Q: What does r2SCAN give for melt-quenched amorphous CoB (atomic ratio Co:B = 71:29) (remark: a learned potential made the glass)?
A: The volumetric mass density is 8.129 g/cm³, the mean coordination number (MCN) is 11.945, the bond length (mean) is 2.353 Å and the ΔE_f is -0.004 eV per atom.

Q: What does r2SCAN give for FeSb2 (iron diantimonide) [Pnnm, #58]?
A: The ρ_calc is 7.87 g/cm³, the energy relative to competing phases is 74 meV/atom, the cohesive energy E_c is 3.18 eV per atom and the electronic density of states at the Fermi level N(E_F) is 0.17 per eV per atom.
Experimentally, it has a density of 8.27 g/cm³ (seinajokite, marcasite type).

Task: estimate the a learned potential result for glassy Si32La4.4O49.6N14.
Answer: volumetric mass density 3.002 g/cm³, atomic density (N) 72.383 atoms/nm³ and cation coordination number (average) 4.319

Q: What does r2SCAN give for Se3TeZn4 [R3m, #160]?
A: The ρ_calc is 5.38 g/cm³, the energy relative to competing phases is 23 meV/atom and the cohesive energy E_c is 2.72 eV per atom.

Q: What does r2SCAN+rVV10 give for intermetallic NbCo2 [C2/m, #12]?
A: The ρ_calc is 8.86 g/cm³, the energy relative to competing phases is 64 meV/atom, the cohesive energy E_c is 5.60 eV per atom and the electronic density of states at the Fermi level N(E_F) is 0.52 per eV per atom.

Q: What does r2SCAN give for intermetallic Mn4Rh3Pt [R-3m, #166]?
A: The ρ_calc is 10.52 g/cm³, the energy relative to competing phases is -9 meV/atom, the cohesive energy E_c is 4.88 eV per atom and the electronic density of states at the Fermi level N(E_F) is 0.31 per eV per atom.

Q: What does r2SCAN+rVV10 give for glassy Si25.2Ca15.5O46.3N13.1 (remark: a learned potential made the glass)?
A: The density d is 2.76 g/cm³.

Task: estimate the r2SCAN result for C14 Fe2Hf.
Answer: ρ_calc 11.12 g/cm³, energy relative to competing phases 12 meV/atom, cohesive energy E_c 5.50 eV per atom and electronic density of states at the Fermi level N(E_F) 0.52 per eV per atom

Q: What does HSE06+D3 give for NdSmO3 [R-3]?
A: The ρ_calc is 7.21 g/cm³ and the energy relative to competing phases is 50 meV/atom.

Task: estimate the r2SCAN result for rubidium scandium aluminum fluoride (Rb3Sc2AlF12) [P-1, #2].
Answer: ρ_calc 3.32 g/cm³, energy relative to competing phases 13 meV/atom and cohesive energy E_c 5.15 eV per atom

Task: estimate the r2SCAN result for CrSb2 (chromium diantimonide) [Pnnm, #58].
Answer: ρ_calc 6.98 g/cm³, energy relative to competing phases 16 meV/atom, cohesive energy E_c 2.94 eV per atom and electronic density of states at the Fermi level N(E_F) 0.24 per eV per atom
Experiment gives it a density of 7.24 g/cm³ (loellingite).

Task: estimate the r2SCAN result for ScMo2N3 [C2/m].
Answer: ρ_calc 7.07 g/cm³, energy relative to competing phases -21 meV/atom, cohesive energy E_c 6.06 eV per atom and electronic density of states at the Fermi level N(E_F) 0.15 per eV per atom